crystal & space group & system & theory & maximum first-shell bond length around carbon [Å] & mean lateral strain ε_lat [%] \\
\hline
Ge3Si6C & No. 8 & -3% uniaxial strain parallel to [001] & r2SCAN meta-GGA & 2.166 & 0.544 \\